With r2SCAN, we obtain for orthorhombic SrCu3O4 (No. 65) (at 600 K) a frequency below which phonons contribute 50% of κ_L in 100 nm grains of 100 cm-1 and a frequency below which phonons contribute 90% of κ_L in 100 nm grains of 272 cm-1.
With r2SCAN+rVV10, we obtain for Cr3MoSe8 (Pm) (at 300 K) a frequency below which phonons contribute 50% of κ_L in 100 nm grains of 75 cm-1 and a frequency below which phonons contribute 90% of κ_L in 100 nm grains of 120 cm-1.
With r2SCAN, we obtain for rhombohedral magnesium sulfide (No. 160) (at 300 K) a frequency below which phonons contribute 50% of κ_L in 100 nm grains of 120 cm-1 and a frequency below which phonons contribute 90% of κ_L in 100 nm grains of 221 cm-1.
Calculations on monoclinic AgAuS4 (No. 13) (at 600 K) with r2SCAN yield a frequency below which phonons contribute 50% of κ_L in 100 nm grains of 31 cm-1 and a frequency below which phonons contribute 90% of κ_L in 100 nm grains of 124 cm-1.